At the DFT (r2SCAN) level, Hf3 N5 Y1 (space group Cmcm, no. 63) shows a unit cell volume (36 atoms) of 451.8 Å³. At the DFT (r2SCAN) level, F6 La1 Rh1 (space group R-3, no. 148) (remark: doubtful: it relaxed to a cell whose proportions differ from the given one's by over 8%) shows a unit cell volume (hexagonal axes, 24 atoms) of 372.2 Å³. At the DFT (LDA) level, InGa2P3 (space group Cc) shows a unit cell volume of 507.9 Å³ and a number of atoms in the cell of 24. According to DFT (r2SCAN), Ag1 Bi2 Cu3 O7 (space group P2/m, no. 10) has a unit cell volume (26 atoms) of 341.9 Å³. According to MACE-MPA-0 (machine-learned potential), Bi2 Co1 Hf1 Sc3 Zr2 (space group Amm2, no. 38) has a unit cell volume (Z = 2) of 396.2 Å³. According to DFT (r2SCAN), La12AlSn3 (space group P4/mmm) has a unit cell volume of 509.8 Å³ and a number of formula units Z of 1. At the DFT-PBEsol level, hcp Pd (space group P63/mmc, no. 194) shows a unit cell volume of 29.20 Å³ and a number of atoms in the cell of 2. At the DFT (r2SCAN) level, SrCa3Cu4 (space group P3m1) shows a unit cell volume of 220.7 Å³ and a number of formula units Z of 1. According to SevenNet-0 (machine-learned potential), Cu1 Ga1 Y2 (space group Fm-3m, no. 225) has a unit cell volume of 354.9 Å³ and a number of atoms in the cell of 16. At the hybrid DFT (HSE06) level, B2 Bi1 F3 O3 (space group P1, no. 1) shows a unit cell volume (9 atoms) of 116.7 Å³. According to DFT-PBEsol, Al4 Ce1 Ni1 (space group Cmcm, no. 63) has a unit cell volume of 413.1 Å³ and a number of atoms in the cell of 24. At the DFT (r2SCAN) level, Be2 Se3 Zn1 (space group Cc, no. 9) shows a unit cell volume (Z = 4) of 453.6 Å³.